Calculated properties

According to GGA-PBEsol, BeCuPdMg (P4/nmm) has a magnetic moment of 0.00 μB per formula unit.
According to RPBE, kagome metal Bi₅Ti₃Cs has a total magnetic moment per formula unit of 0.00 μB.
According to r²SCAN+rVV10, RuSF₂ (P2₁/c) (remark: the magnetic order is undecided) has a magnetic moment of 0.00 μB/formula unit.
According to r²SCAN, vanadium trioxide (Ia3̄) (remark: the magnetic order is undecided) has a total spin moment per formula unit of 4.0 μB.
According to r²SCAN, PtFeSb₆ (Pn3̄) has a net magnetic moment of 0.00 μB/formula unit.
According to r²SCAN, AlInSc₆ (P4/mmm) has a net moment of 3.69 μB/formula unit.
At the GGA-PBEsol level, VCuAu2 (I-4m2) (remark: not the ground state) shows a total spin moment of 2.05 μB/formula unit.
According to r²SCAN+U+rVV10, Hg3CrSe2F6 (P-3m1) has a net magnetic moment of 2.00 μB per formula unit.